First-principles data

## a-N40O20Si40, Ru-on-Si substitution
DFT-HSE06 results
remark: this method failed its lab check in oxides; a learned potential made the glass
SD of the (+1/0) level above EV over sites: 0.47 eV
SD of the (0/-1) level above EV over sites: 0.45 eV
SD of the (-1/-2) level above EV over sites: 0.48 eV

## a-Ga40O60, F-on-O substitution
DFT-HSE06 results
remark: this method failed its lab check; a learned potential made the glass; only 2 of 6 sites gave a value
SD of the (+1/0) level above EV over sites: 0.21 eV
SD of the (0/-1) level above EV over sites: 0.74 eV

## amorphous Sc2O3, interstitial Cl
DFT-HSE06 results
remark: this method failed its lab check; a learned potential made the glass
SD of the (+1/0) level above EV over sites: 0.24 eV
SD of the (0/-1) level above EV over sites: 0.32 eV
SD of the (+1/-1) level above EV over sites: 0.24 eV

## a-Ge33.33O66.67, Ga-on-Ge substitution
DFT-HSE06 results
remark: this method failed its lab check; a learned potential made the glass
SD of the (0/-1) level above EV over sites: 0.22 eV